Simulation summary

DFT (r2SCAN) gives YMg5Zr4 (Cmmm) (spin-orbit: if heavy) an ω_log (r2SCAN, with any SOC correction) of 12.4 meV, an intrinsic London penetration depth from r²SCAN, with any correction for spin-orbit coupling of 77 nm, a r2SCAN superconducting coherence length in the clean limit, including any spin-orbit correction of 167 nm, a r2SCAN Fermi-surface spread of the superconducting gap Δk, including any spin-orbit correction of 59 % and a λ × mean-squared phonon energy from r2SCAN (SOC correction included, if any) of 151 meV².